r2SCAN+U predicts that K2MnF5·H2O (P21/m) has a rms displacement along one axis at 0 K (K) of 0.066 Å, a rms displacement along one axis at 0 K (Mn) of 0.045 Å, a rms displacement along one axis at 0 K (O) of 0.084 Å, a rms displacement along one axis at 0 K (H) of 0.143 Å and a rms displacement along one axis at 0 K (F) of 0.075 Å.